At the r²SCAN level, Y5Pd4Cu in P4/mmm shows a volume per atom of 21.3 Å^3/atom.

At the OFR2 level, ScTiFe2 in P4/mmm shows a net spin moment of 0.06 μB/atom.